First-principles data

* SrCoOSe (P63mc): hybrid DFT (HSE06) electronic permittivity 4.82, refractive index 2.20, birefringence 0.187, reflectance below the gap 0.140, electronic polarisability 10.7 Å³ per formula unit
* Au₃Pd₈IrSb₁₂ (No. 162), (112̄0) slab: DFT (r2SCAN) surface energy 0.63 J/m²
* Ir(111)/trigonal SiO₂(011̄1), fit 2: r2SCAN+rVV10 shortest distance across 1.96 Å, interface dipole -0.0922 eV
* Ag2FeAlO4 (P-3m1): r2SCAN+U bulk over shear modulus 3.22, longitudinal sound speed 5.94 km/s, transverse sound speed 2.78 km/s, mean sound speed 3.13 km/s, Debye temperature 411 K, minimum lattice thermal conductivity 1.2 W/(m K)
* Ba3MgSi2O8 (P-3): r2SCAN shifted to the HSE06 gap refractive index at 589 nm (across c) 1.79, refractive index at 589 nm (along c) 1.81
* ordered Sn₀.₅Ge₀.₅Si₂N₄ (No. 82): DFT-PBEsol (remark: doubtful: two programs disagree under PBEsol) energy of formation -0.68 eV per atom
* Rh₁.₅Ni₀.₅Ge (No. 62), substitutionally disordered alloy: DFT (r2SCAN) energy of formation -0.41 eV per atom
* CuBi₂CaBa₂F₁₄ (No. 15): DFT (r2SCAN) energy of formation -3.19 eV per atom
* NiPtB₂O₆ (No. 148): r2SCAN+U rms displacement at 298 K (Ni, c) 0.065 Å, rms displacement at 298 K (Ni, perpendicular to c) 0.059 Å, rms displacement at 298 K (Pt, c) 0.052 Å, rms displacement at 298 K (Pt, perpendicular to c) 0.043 Å, rms displacement at 298 K (B, c) 0.071 Å, rms displacement at 298 K (B, perpendicular to c) 0.058 Å
* Ga₂La₄Si₅ (No. 10): DFT (r2SCAN) width of hyperbolic range 0.00 eV, mean interband ε2 from 800 to 2500 nm 32
* ordered Hg₀.₂Zn₀.₈S₀.₂Se₀.₈ (No. 160), ε_biax = -1% in the (101̄0) plane: Stillinger-Weber (force field) lowest optical phonon at the zone centre (negative if imaginary) 35.38 cm⁻¹
* Ta₃NaO₈ (No. 72), Na_{Ta}, 8j, frac. coords. 0.24 0.26 0: r2SCAN with HSE06 band edges zero phonon line (electron capture at charge 0) 2.46 eV, relaxation energy (electron capture at charge 0) 0.99 eV, mean phonon energy (electron capture at charge 0) 74 meV, lower bound on the Huang Rhys factor (electron capture at charge 0) 13.4, classical barrier to nonradiative capture (electron capture at charge 0) 0.56 eV, emission peak if radiative (electron capture at charge 0) 1.48 eV
* zinc borate phosphate (Zn₃(BO₃)(PO₄)) (No. 8), for T = 300 K: DFT (r2SCAN) frequency below which heat is carried in 100 nm grains (50%) 56 cm-1, frequency below which heat is carried in 100 nm grains (90%) 193 cm-1
* KSrAsO4·8H2O (I41md), holes: r2SCAN + SOC (remark: The holes are so heavy that they may hop rather than move in bands, which the calculation assumes) Seebeck coefficient at 900 K (doping 1e+18 per cm³) 832 μV/K, Seebeck coefficient at 900 K (doping 1e+19 per cm³) 634 μV/K, Seebeck coefficient at 900 K (doping 1e+20 per cm³) 436 μV/K, Seebeck coefficient at 900 K (doping 1e+21 per cm³) 235 μV/K
* MoV₄Sb₄ (No. 87), (210) slab, terminated by VSb (out of V₄MoSb₂) over Sb, V₃MoSb (out of V₄MoSb₂) and Sb: DFT (r2SCAN) tensile surface stress averaged over directions 0.3 N/m
* Sn(110)/FeB(210): r2SCAN+rVV10 work of separation 1.73 J/m², shortest distance across 2.45 Å, contact potential -0.523 eV
* Bi3InS6 (Cmc21): r2SCAN+rVV10 (remark: without LO-TO splitting) top optical phonon 337 cm⁻¹
* aluminium tantalate (AlTaO₄) (No. 60): DFT (r2SCAN) net moment 0.00 μB per atom
* AuY₃O₆ (No. 2): DFT (r2SCAN) volume 13.6 Å³ per atom
* NbBaO₂N (No. 99), for T = 300 K: DFT (r2SCAN) median free path (heat carriers) 24 nm, median speed (heat carriers) 3.4 km/s, median lifetime (heat carriers) 9.1 ps
* Mg30ZnNbO32 (P4/mmm): DFT (r2SCAN) energy above hull 64 meV/atom, cohesive energy 5.20 eV/atom, density 3.85 g/cm³
* PbTh₃ (No. 221): DFT (r2SCAN) energy of formation -0.23 eV per atom
* RuCoTe₄ (No. 14): DFT (r2SCAN) net moment 0.16 μB per atom
* perovskite CuSeO3 (Pnma), at 600 K: DFT (r2SCAN) frequency below which heat is carried in 100 nm grains (50%) 66 cm-1, frequency below which heat is carried in 100 nm grains (90%) 210 cm-1
* Zr₆C₂N (No. 162): MACE-MPA-0 (machine-learned potential) volume 16.9 Å³ per atom
* VRbP₂S₇ (No. 5), for T = 300 K: r2SCAN+rVV10 lattice thermal conductivity 0.83 W/(m K), isotopically pure lattice thermal conductivity 0.83 W/(m K), lattice thermal conductivity in 100 nm grains 0.77 W/(m K), lattice thermal diffusivity 0.56 mm²/s, isochoric heat capacity 1.49 MJ/(m³ K), heat capacity weighted anharmonic linewidth percent of frequency 3.2
* CuPO₃F·2H₂O (No. 14): r2SCAN+rVV10 energy of formation -1.55 eV per atom
* indium(II) oxide (InO) (No. 139), p-type carriers: r2SCAN + SOC Seebeck coefficient at 900 K (doping 1e+18 per cm³) 648 μV/K, Seebeck coefficient at 900 K (doping 1e+19 per cm³) 460 μV/K, Seebeck coefficient at 900 K (doping 1e+20 per cm³) 265 μV/K, Seebeck coefficient at 900 K (doping 1e+21 per cm³) 97 μV/K
* InZn₃AgS₅ (No. 1), Sr_{Ag}, Wyckoff position 1a (0.5, 0.52, 0.6): r2SCAN with HSE06 band edges (remark: further charges may be stable) unpaired electrons (charge +1) 0.00, unpaired electrons (charge 0) 1
* Sn₃MgPbSe₂Te₃ (No. 38), ε_biax = +1% in the (001) plane: DFT (r2SCAN) longest distance from Sn to its first shell of neighbours 3.558 Å, strain normal to the (001) plane -0.185 %
* Hg₂VO₇As (No. 8): DFT (r2SCAN) mean Bader basin volume (Hg) 19.0 Å³, mean Bader basin volume (V) 7.5 Å³, mean Bader basin volume (As) 7.7 Å³, mean Bader basin volume (O) 15.2 Å³
* La11Co4Ge6 (C2/m): DFT (r2SCAN) energy of formation -0.64 eV per atom